{"formula": "LaSbO4 (lanthanum orthoantimonate)", "sg": "P21/c", "case": "O_{i} center", "xc": "r2SCAN with HSE06 band edges", "(2+/+) CTL above the VBM [eV]": 0.73, "(2+/+) CTL below the CBM [eV]": 4.23, "(+/0) CTL above the VBM [eV]": 1.19, "(+/0) CTL below the CBM [eV]": 3.77, "(0/2-) CTL above the VBM [eV]": 2.78, "(0/2-) CTL below the CBM [eV]": 2.18}
{"formula": "Fe7Ga3", "sg": "C2/m", "xc": "DFT (r2SCAN)", "magnetization M [Bohr magnetons per atom]": 1.77}
{"formula": "Fe(SeO4)F", "sg": "C2/c", "xc": "r2SCAN+U and HSE06", "high-frequency relative permittivity": 3.34, "ionic contribution to the dielectric constant": 6.50, "optical refractive index": 1.83, "birefringence": 0.111, "reflectance in the transparent region below the gap": 0.086, "high-frequency polarizability α∞ [Å³ per formula unit]": 9.42}
{"formula": "Ac2CrO6", "sg": "C2/c", "xc": "DFT (r2SCAN)", "E_hull [meV per atom]": 0.0, "cohesive energy Ec [eV/atom]": 6.10, "volumetric mass density [g cm⁻³]": 7.16, "formation energy E_f calculated with spin–orbit coupling (SOC) [eV/atom]": -3.036}
{"formula": "amorphous B15Cr5Fe80", "xc": "DFT (r2SCAN)", "remark": "a learned potential made the glass", "harmonic heat capacity at 500 K [J/(g K)]": 0.486, "harmonic heat capacity at 600 K [J/(g K)]": 0.494}
{"formula": "Pd6BP", "sg": "P-31c", "xc": "hybrid DFT (HSE06)", "calculated band gap Eg [eV]": 0.00}
{"formula": "LiSrSeCl", "sg": "R-3m", "xc": "r2SCAN+rVV10", "area-normalized exfoliation energy [meV Å⁻²]": 14.0, "energy of exfoliation [meV per atom]": 30, "ionization potential of the 2D sheet [eV]": 6.51, "single-layer electron affinity [eV]": 2.53}
{"formula": "BaSn2F6", "sg": "C2/c", "case": "holes", "xc": "HSE06 + SOC", "S at carrier concentration 1e+18 cm⁻³ and T = 600 K [μV/K]": 749, "S at carrier concentration 1e+19 cm⁻³ and T = 600 K [μV/K]": 551, "S at carrier concentration 1e+20 cm⁻³ and T = 600 K [μV/K]": 353, "S at carrier concentration 1e+21 cm⁻³ and T = 600 K [μV/K]": 158}
{"formula": "Sc3Ir4Ga", "sg": "Pmmm", "xc": "DFT (r2SCAN)", "R(450 nm) [%]": 42, "R(550 nm) [%]": 46, "R(633 nm) [%]": 52, "R(650 nm) [%]": 54}
{"formula": "Ni2BC", "sg": "Cc", "xc": "PET-OMat-S (machine-learned potential)", "VRH shear modulus G [GPa]": 45.38, "Hill-averaged Young's modulus [GPa]": 122.1, "frequency of the highest optical mode at Γ in the computed cell [1/cm]": 1149, "total-energy difference E − E(ordered Amm2) [meV per atom]": 16.03, "VRH Poisson's ratio": 0.345, "isotropic aggregate VP [km s⁻¹]": 5.246}
{"formula": "Nb13In3", "sg": "Fm-3", "case": "(111) surface", "xc": "DFT (r2SCAN)", "surface energy γ [J m-2]": 2.06}
{"formula": "YScInN3", "sg": "P3m1", "case": "-0.75% biaxial strain in the (10-10) plane", "xc": "SG4", "strain energy per atom [meV per atom]": 1.802, "⟨σ∥⟩ (tension positive) [GPa]": -2.957}
{"formula": "amorphous Ge35Se36Te29", "xc": "r2SCAN+rVV10", "remark": "a learned potential made the glass", "harmonic heat capacity at 100 K [J/(g K)]": 0.198, "harmonic heat capacity at 150 K [J/(g K)]": 0.232, "harmonic heat capacity at 200 K [J/(g K)]": 0.249, "harmonic heat capacity at 250 K [J/(g K)]": 0.257, "harmonic heat capacity at 300 K [J/(g K)]": 0.262, "harmonic heat capacity at 400 K [J/(g K)]": 0.267}
{"formula": "CdIn2Te2Se2", "sg": "C2", "xc": "r2SCAN+D3(BJ)", "volume [Å^3/atom]": 32.1}
{"formula": "film of cubic Ar(100) on tetragonal XeF2(101)", "xc": "r2SCAN+rVV10", "work of separation (WoS) [J m-2]": 0.120, "minimum interfacial distance [angstrom]": 3.19, "interfacial dipole energy [eV]": -0.0479}
{"formula": "KSn2I5", "sg": "I4/mcm", "xc": "r2SCAN+rVV10", "E_hull [meV per atom]": 4, "cohesive energy Ec [eV/atom]": 2.70, "volumetric mass density [g cm⁻³]": 5.02, "formation energy E_f calculated with spin–orbit coupling (SOC) [eV/atom]": -0.796}
{"formula": "HfNi4Au", "sg": "F-43m", "xc": "DFT (r2SCAN)", "electronic density of states at the Fermi level N(EF) [per eV per atom]": 0.62}
{"formula": "SmCu2O4", "sg": "C2/c", "xc": "DFT (r2SCAN)", "remark": "4f levels left out", "E_hull [meV per atom]": 0.0, "volumetric mass density [g cm⁻³]": 7.18, "net magnetisation without the 4f contribution [μB per formula unit]": 0.00}
{"formula": "half-Heusler niobium iron antimonide", "xc": "DFT (r2SCAN)", "one-dimensional r.m.s. amplitude of vibration of niobium atoms at 298 K [angstrom]": 0.059, "one-dimensional r.m.s. amplitude of vibration of iron atoms at 298 K [angstrom]": 0.059, "one-dimensional r.m.s. amplitude of vibration of antimony atoms at 298 K [angstrom]": 0.059}
{"formula": "SrCaBeP2", "sg": "Cmc21", "xc": "DFT (PBEsol)", "bulk modulus B [GPa]": 59}
{"formula": "ZrPt9Zn2", "sg": "P4/mmm", "xc": "DFT (r2SCAN)", "average Bader volume per Zr atom [Å³]": 11.2, "average Bader volume per Pt atom [Å³]": 16.9, "average Bader volume per Zn atom [Å³]": 9.9}
{"formula": "ordered Ge2.5Si1.5C3", "sg": "Cm", "case": "+2% biaxial strain in the (001) plane", "xc": "DFT (r2SCAN)", "d_max from Ge to its first coordination shell [angstrom]": 2.087, "lattice strain perpendicular to the (001) planes [%]": -1.372}
{"formula": "Co4IrPt4", "sg": "Cmcm", "case": "double counting: fixed, kelvin: 600", "xc": "r2SCAN+DMFT at 600 K with a fixed double counting", "smaller of the magnetic-ion shares of the valence and conduction band edge states in DMFT, taken as 0 when no gap exists or a wide band sets it [%]": 0.00}
{"formula": "(001)-oriented La5B2N6 surface", "sg": "C2/m", "case": "top layer N, then La", "xc": "DFT (r2SCAN)", "workfunction [eV]": 3.30}